First-principles data

According to r²SCAN, the gallium aluminum nitride Ga3AlN4 (space group Pm, no. 6) (remark: signs depend on the cell's orientation) has an electronic contribution to the Pockels coefficient r11 of -0.26 pm/V, an electronic contribution to the Pockels coefficient r31 of 0.23 pm/V, an electronic contribution to the Pockels coefficient r21 of 0.22 pm/V, an electronic contribution to the Pockels coefficient r62 of 0.21 pm/V, an electronic contribution to the Pockels coefficient r53 of 0.22 pm/V and an electronic contribution to the Pockels coefficient r33 of 0.13 pm/V.
According to r²SCAN, Ag2CdSiSeS3 (space group Cm, no. 8) (remark: signs depend on the cell's orientation) has an electronic contribution to the Pockels coefficient r42 of 0.66 pm/V, an electronic contribution to the Pockels coefficient r51 of -1.13 pm/V, an electronic contribution to the Pockels coefficient r13 of -1.13 pm/V, an electronic contribution to the Pockels coefficient r23 of 0.68 pm/V, an electronic contribution to the Pockels coefficient r11 of -0.31 pm/V and an electronic contribution to the Pockels coefficient r31 of -0.53 pm/V.
At the r²SCAN and r²SCAN+rVV10 level, the scandium aluminum telluride ScAlTe3 (space group Ama2, no. 40) (remark: signs depend on the cell's orientation) shows an electronic contribution to the Pockels coefficient r33 of 1.58 pm/V, an electronic contribution to the Pockels coefficient r23 of 0.01 pm/V, an electronic contribution to the Pockels coefficient r51 of -0.93 pm/V, an electronic contribution to the Pockels coefficient r42 of 0.01 pm/V and an electronic contribution to the Pockels coefficient r13 of -0.92 pm/V.
At the r²SCAN and r²SCAN+rVV10 level, Ba3Sb2P (space group P-62m, no. 189) (remark: signs depend on the cell's orientation) shows an electronic contribution to the Pockels coefficient r11 of 1.58 pm/V.